Computed values

r²SCAN gives Ca2ScAu4Ga3 (P-4m2) a Ca 3d partial density of states at the Fermi level per eV per Ca atom of 0.42, a Sc 3d partial density of states at the Fermi level per eV per Sc atom of 0.98, an Au 5d partial density of states at the Fermi level per eV per Au atom of 0.11, a Ga 4s partial density of states at the Fermi level per eV per Ga atom of 0.060 and a Ga 4p partial density of states at the Fermi level per eV per Ga atom of 0.63. r²SCAN predicts that ullmannite-type BiIrSe has an average volume per atom of 21 Å^3/atom. r²SCAN gives iridium tetrafluoride (IrF4) (Fdd2) (calculated at 300 K) a lattice contribution to the thermal conductivity parallel to a of 5.1 W/mK, a LTC along the b-axis of 5.9 W/mK and a c-axis lattice thermal conductivity of 2.5 W/mK. r2SCAN + spin-orbit coupling gives lanthanum silver oxysulfide (LaAgOS) (P4/nmm) an intrinsic Seebeck coefficient at 900 K of -426 μV K⁻¹. r²SCAN gives molybdenum phosphide (MoP) (P-6m2) an interband part of Im ε(ω) at a photon energy of 3 eV of 17 and an interband part of Im ε(ω) at a photon energy of 5 eV of 19. r²SCAN gives cesium uranate (Cs2UO4) (I4/mmm) an enthalpy of formation of -2.8 eV atom⁻¹. Experimentally, it has a formation enthalpy of -461 kcal/mol, or -2.856 eV/atom (298 K). r2SCAN+rVV10 predicts that TaCl4F (I-4) (remark: without LO-TO splitting) has a top zone-centre optical mode of 545 cm^-1. r²SCAN gives TiW3 (Immm) a Tc with μ* = 0.10 of 0.50 K and a Tc with μ* = 0.16 of 0.00 K. r²SCAN predicts that Ni2InS3 (P-3m1) has an average volume per atom of 17 Å^3/atom. rVV10 gives an atomically thin sheet of HfPtSe3Te (Cm) (layer count 2) a computed E_g of 0.0 eV. r2SCAN+rVV10 predicts that C13H14O2 (P21) has a m_e* (3° from [100]) of 3.4 m_e, an effective mass of electrons at an angle of 3° to the normal of the ab plane of 21 m_e and an electron effective mass along b of 22 m_e. r²SCAN gives Ag3ZnAl4 (Immm) an unscreened Drude plasma energy of 6.08 eV, a smallest principal Drude plasma energy ħω_p of 5.98 eV, a lowest volume plasmon energy E_p of 12.60 eV, a plasmonic quality factor −ε_1/ε_2 at 633 nm of 0.36, a solar absorptance of an opaque sample of 29 % and a luminous transmittance T_lum for a 10 nm thin film of 12 %. r²SCAN gives CdPb5Se6 (C2/m) a lowest zone-centre optic mode frequency (negative when imaginary) of 29.29 cm^-1. r²SCAN predicts that ordered BaAu3Ga0.5Al0.5 (C2/m) has a computed E_g of 0.0 eV. r2SCAN+rVV10 predicts that AgSeO3 (C2/m) has a magnetic moment of 0.0 μB/atom. r2SCAN + spin-orbit coupling predicts that RbPbCrCl6 (P312) has a m_orb(Cr) for M ∥ [210] of -0.022 μ_B. r2SCAN + spin-orbit coupling gives TiFeZn4 (F-43m) a net spin magnetization of 0.07 T. r2SCAN+rVV10 gives InSb(110) covered by La2SiO5(010) a work of separation per unit area of 0.74 J m⁻², a d_min (film–substrate) of 2.19 angstrom and a dipole potential step across the interface of -1.33 eV. r²SCAN predicts that AgCuAl2Te4 (I-4) has an average volume per atom of 29 Å^3/atom. r2SCAN+rVV10 predicts that Rb2Mg2InCl7 (I4/mmm) has a mean Bader basin volume V_Bader of Rb of 27.8 Å³, a mean Bader basin volume V_Bader of Mg of 5.4 Å³, a mean Bader basin volume V_Bader of In of 29.0 Å³ and a mean Bader basin volume V_Bader of Cl of 31.0 Å³. r²SCAN predicts that SrLaSn6 (P4/mmm) has a width of the photon-energy range with hyperbolic dispersion of 0.00 eV and an interband ε_2 averaged over 800–2500 nm of 63. r2SCAN+SOC gives Nb6Sn2As (P-62m) a DOS within ~0.2 eV of E_F of 0.826 states/eV per atom. r²SCAN gives Cr3FeAs4 (P2/m) an electron occupation of the 4p subshell per arsenic atom of 3.8 and an occupied As 4p band centre relative to E_F of -3.49 eV. r²SCAN gives Co6GeSi (P4/mmm) a shear modulus of elasticity of 94.3 GPa, a Young's modulus of elasticity of 245 GPa, a Poisson's coefficient ν of 0.30, a crystallographic density D_x of 8.43 g/cm^3, a bulk modulus under hydrostatic loading of 202 GPa and an A^U of 1.1.